Simulation summary

## potassium thiotellurite in #9
LDA results
volume of the conventional unit cell (24 atoms): 669.7 Å³